Computed values

La$_{7}$Ni$_{16}$ in I$\bar{4}$2m | r2SCAN | v$_{F}$,rms: 0.18 ×10⁶ m/s | Allen–Dynes logarithmically averaged phonon energy: 10 meV | root-mean-square phonon energy ħω_2 weighted by electron–phonon coupling: 14 meV | Eliashberg function moment 2∫ω α²F(ω) dω: 77 meV² | phonon energy at which the cumulative electron-phonon coupling λ(ω) reaches half its total: 11 meV | phonon cutoff energy: 31 meV